First-principles data

Within DFT-r2SCAN, triclinic ZnRh2O5 (space group P-1, triclinic) is found to have a volume of 11.5 Å³ per atom.

Within BEEF-vdW, tetragonal CaLa2Ga3 (space group P4/mmm, tetragonal) is found to have a volume of 26.6 Å³ per atom.